Calculated properties

compound; space group; case; theory; result
triclinic Rb4H4Te2O10·10H2O; P-1; mobile electrons; r2SCAN + SOC; "Seebeck coefficient (1e+18 cm⁻³ doping, 900 K) -615 uV/K; Seebeck coefficient (1e+19 cm⁻³ doping, 900 K) -417 uV/K; Seebeck coefficient (1e+20 cm⁻³ doping, 900 K) -225 uV/K; Seebeck coefficient (1e+21 cm⁻³ doping, 900 K) -58 uV/K"
orthorhombic SrLa4Al4TiO15; Cmmm; mobile electrons; HSE06 + SOC; "Seebeck coefficient (1e+18 cm⁻³ doping, 900 K) -768 uV/K; Seebeck coefficient (1e+19 cm⁻³ doping, 900 K) -570 uV/K; Seebeck coefficient (1e+20 cm⁻³ doping, 900 K) -371 uV/K; Seebeck coefficient (1e+21 cm⁻³ doping, 900 K) -173 uV/K"
hexagonal Zn4In2O7; P6_3/mmc; mobile electrons; r2SCAN + SOC; "Seebeck coefficient (1e+18 cm⁻³ doping, 900 K) -418 uV/K; Seebeck coefficient (1e+19 cm⁻³ doping, 900 K) -225 uV/K"
fergusonite LuTaO4; C2/c; mobile electrons; HSE06 + SOC; "Seebeck coefficient (1e+18 cm⁻³ doping, 900 K) -785 uV/K; Seebeck coefficient (1e+19 cm⁻³ doping, 900 K) -587 uV/K; Seebeck coefficient (1e+20 cm⁻³ doping, 900 K) -389 uV/K; Seebeck coefficient (1e+21 cm⁻³ doping, 900 K) -197 uV/K"
LaMg3Bi3; R-3; electrons; HSE06 + SOC; "Seebeck coefficient (1e+18 cm⁻³ doping, 900 K) 61 uV/K; Seebeck coefficient (1e+19 cm⁻³ doping, 900 K) -136 uV/K; Seebeck coefficient (1e+20 cm⁻³ doping, 900 K) -307 uV/K; Seebeck coefficient (1e+21 cm⁻³ doping, 900 K) -125 uV/K"
tetragonal CdBeTe2; I-42d; positive charge carriers (holes); r2SCAN + SOC; "Seebeck coefficient (1e+18 cm⁻³ doping, 900 K) 620 uV/K; Seebeck coefficient (1e+19 cm⁻³ doping, 900 K) 422 uV/K; Seebeck coefficient (1e+20 cm⁻³ doping, 900 K) 233 uV/K; Seebeck coefficient (1e+21 cm⁻³ doping, 900 K) 91 uV/K"
cubic NbRhSn; F-43m; mobile electrons; HSE06 + SOC; "Seebeck coefficient (1e+18 cm⁻³ doping, 900 K) -600 uV/K; Seebeck coefficient (1e+19 cm⁻³ doping, 900 K) -407 uV/K; Seebeck coefficient (1e+20 cm⁻³ doping, 900 K) -222 uV/K; Seebeck coefficient (1e+21 cm⁻³ doping, 900 K) -110 uV/K"
low-temperature Mg2NiH4; -; positive charge carriers (holes); HSE06 + SOC; "Seebeck coefficient (1e+18 cm⁻³ doping, 900 K) 800 uV/K; Seebeck coefficient (1e+19 cm⁻³ doping, 900 K) 602 uV/K; Seebeck coefficient (1e+20 cm⁻³ doping, 900 K) 404 uV/K; Seebeck coefficient (1e+21 cm⁻³ doping, 900 K) 210 uV/K"